Simulation summary

Task: estimate the DFT-r2SCAN result for orthorhombic Cs₂Tl₂Br₃Cl₃ (Fmm2, #42).
Answer: volume of the unit cell 1494 Å³ and number of formula units Z 4

Task: estimate the MACE-MPA-0 (machine-learned potential) result for rhombohedral BaNiSn₂ (R3̄m, #166).
Answer: volume of the unit cell (hexagonal axes) 324.8 Å³ and number of atoms in the cell 12

Q: What does DFT-r2SCAN give for Y2Sc5GaN8 (P4/mmm)?
A: The volume of the unit cell is 193.1 Å³ and the number of formula units Z is 1.

Q: What does DFT-r2SCAN give for tetragonal Y₈Ti (I4/mmm, #139)?
A: The volume of the unit cell (Z = 2) is 557.8 Å³.

Task: estimate the PET-OMat-S (machine-learned potential) result for tetragonal Ba₂InO₃Br (P4/nmm, #129).
Answer: volume of the unit cell (Z = 2) 295.6 Å³

Task: estimate the rMS-RPBEl result for tetragonal SrGa₆ (P4/mmm, #123).
Answer: volume of the unit cell 148.0 Å³ and number of atoms in the cell 7

Q: What does PET-OMAD-S (machine-learned potential) give for cubic perovskite CsCdCl₃?
A: The volume of the unit cell is 141.1 Å³ and the number of atoms in the cell is 5.

Q: What does DFT-PBE give for monoclinic TaNb₂Sb₃ (Cm, #8)?
A: The volume of the unit cell (Z = 4) is 514.6 Å³.